DFT results

- Si3As4 (P-43m), holes: r2SCAN + spin-orbit coupling (remark: The undoped crystal's own electrons and holes change the coefficient by 10 μV/K or more up to 10¹⁸ per cm³ at 600 K and up to 10¹⁹ at 900 K, and the second set's often at heavier doping and lower temperature too. Those values hang on the gap, and on giving electrons and holes the same relaxation time. r2SCAN usually makes a gap too narrow. HSE06 gives these bands a gap of 0.92 eV) highest power factor over relaxation time (300 K) 39 ×10¹⁰ W/(m K² s), highest power factor over relaxation time (600 K) 92 ×10¹⁰ W/(m K² s), highest power factor over relaxation time (900 K) 160 ×10¹⁰ W/(m K² s)
- Na2MgSi5O12 clinopyroxene, n-type conduction: r2SCAN + spin-orbit coupling highest power factor over relaxation time (300 K) 2.8 ×10¹⁰ W/(m K² s), highest power factor over relaxation time (600 K) 7.6 ×10¹⁰ W/(m K² s), highest power factor over relaxation time (900 K) 14 ×10¹⁰ W/(m K² s)
- Ba2Ta2O7 (Imma), electrons: r2SCAN + spin-orbit coupling highest power factor over relaxation time (with a coefficient of at least 100 microvolt per K, 300 K) 3.5 ×10¹⁰ W/(m K² s)
- Ba2ZrTaS6 (P2_1/c), n-type conduction: r2SCAN + spin-orbit coupling (remark: The undoped crystal's own electrons and holes change the coefficient by 10 μV/K or more up to 10²¹ per cm³ at 300 K, up to 10²¹ at 600 K and up to 10²¹ at 900 K, and the second set's often at heavier doping and lower temperature too. Those values hang on the overlap, and on giving electrons and holes the same relaxation time. r2SCAN can close a real gap. HSE06 gives these bands no gap) highest power factor over relaxation time (300 K) 2.1 ×10¹⁰ W/(m K² s), highest power factor over relaxation time (600 K) 8.0 ×10¹⁰ W/(m K² s), highest power factor over relaxation time (900 K) 16 ×10¹⁰ W/(m K² s)